Computed values

Calculations on PdNiSn2 (P4/mmm) with DFT-PBEsol yield a lowest zone-center optical phonon frequency (negative if imaginary) of 72.53 1/cm.